{"formula": "In2GeS", "sg": "No. 122", "xc": "phonons at Γ and the response to a field (r2SCAN+rVV10)", "AMSET input static dielectric constant ε0": 16.8, "effective polar-mode energy Epo [meV]": 32}
{"formula": "magnesium orthovanadate", "sg": "No. 166", "xc": "Boltzmann equation in r2SCAN", "fraction of the phonon thermal conductivity carried by interband tunneling at 300 K (r2SCAN BTE) [%]": 5.22, "κL,max/κL,min at 300 K (r2SCAN, BTE)": 1.18, "lowest directional κL at 300 K (r2SCAN, phonon BTE) [W m-1 K-1]": 8.70, "⟨Γ/ω⟩ (phonon BTE, r2SCAN, 300 K) [%]": 1.48, "r2SCAN BTE lattice thermal conductivity at 300 K, averaged over x, y and z [W m-1 K-1]": 9.22}
{"formula": "SrYPt2As2", "sg": "P63/mmc", "xc": "r²SCAN", "reflectance dip wavelength [nm]": 430, "R at the reflectance dip [%]": 28}
{"formula": "HfGa2Al", "sg": "No. 123", "xc": "r²SCAN", "heat of formation [eV/atom]": -0.38}
{"formula": "MnRhGe (231) surface", "sg": "No. 46", "case": "slab: large", "xc": "RPBE", "oxygen adsorption energy calculated with the RPBE functional [eV]": -0.14}
{"formula": "C16H20Mo6N6O22Zn", "sg": "No. 2", "xc": "r2SCAN+rVV10", "magnetic moment [μB per atom]": 0.00}
{"formula": "BaPd4Si2", "sg": "No. 136", "xc": "r²SCAN", "elastic shear modulus [GPa]": 38.5, "Young's modulus of elasticity [GPa]": 104, "negative ratio of transverse to axial strain": 0.35, "ρ [g/cm³]": 8.23, "bulk modulus of elasticity [GPa]": 112, "universal elastic anisotropy index": 1.5}
{"formula": "Sc6GaAs2", "sg": "No. 189", "xc": "r²SCAN", "remark": "metallic, and in good metals electrons carry most of the heat", "ratio of bulk to shear moduli (K/G)": 1.63, "vl [km/s]": 5.86, "transverse speed of sound [km/s]": 3.40, "average sound velocity [km/s]": 3.77, "Debye temperature [K]": 410, "minimum lattice contribution to the thermal conductivity [W m-1 K-1]": 0.94}